First-principles data

## trigonal CaCd₂As₂(0001)/hexagonal MoS₂(0001) interface
r²SCAN+rVV10 results
separation work: 0.52 J/m²
d_min (film–substrate): 2.76 angstrom
interface dipole: -0.96 eV

## R-3m HgIn(01-12) on Fm-3m Cu(110)
r²SCAN+rVV10 results
separation work: 2.24 J/m²
d_min (film–substrate): 2.63 angstrom
contact potential: -0.549 eV

## cubic LaMg₃(100)/monoclinic Y₂MoO₆(100) interface
r²SCAN+rVV10 results
remark: this method failed a lab check: work of separation
separation work: 2.26 J/m²

## Cu(111) in contact with Sr-ended SrVO₃(001) (cubic perovskite type)
r²SCAN+rVV10 results
ideal work of separation (W_sep): 1.05 J/m²
work of adhesion (lesser of the work of separation and twice the metal surface energy): 1.05 J/m²
wetting angle θ: 116 deg

## I-4 BPO4(100) on I-4 BAsO4(100)
r²SCAN+rVV10 results
separation work: 1.72 J/m²
d_min (film–substrate): 1.46 angstrom
interface dipole: 0.490 eV

## orthorhombic Zr₂Se(100)/cubic La(110) interface
r²SCAN+rVV10 results
separation work: 1.96 J/m²
d_min (film–substrate): 2.81 angstrom
contact potential: 1.00 eV

## hexagonal Pd₂Si(101̄0)/tetragonal SnO₂(110) interface, lattice match 2
r²SCAN+rVV10 results
remark: this method failed a lab check: work of separation
separation work: 1.83 J/m²

## hexagonal WN(101̄0)/cubic TiW(100) [bcc (100)] interface
r²SCAN+rVV10 results
separation work: 3.68 J/m²
d_min (film–substrate): 1.95 angstrom
contact potential: 1.19 eV